Calculations on tetragonal CaMgZn2Al in No. 119 with r2SCAN yield a states at the Fermi level per eV per atom of its element (Ca 3d) of 0.58, a states at the Fermi level per eV per atom of its element (Zn 3d) of 0.009 and a states at the Fermi level per eV per atom of its element (Al 3p) of 0.71.